Simulation summary

Compound	Space group	Theory	Result
TiVRu2Si4	P4/mmm	PBEsol	cell volume 102.8 Å³; number of formula units Z 1; volume per atom 12.85 Å³
RbLiAg2Te2	P-3m1	B1WC	cell volume 161.3 Å³; number of formula units Z 1